compound & symmetry & functional & cell volume V [Å³] & number of atoms in the cell & volume per atom [Å³] \\
\hline
F8 Hg1 Sr3 & Pm$\bar{3}$m & r2SCAN & 189.0 & 12 & 15.75 \\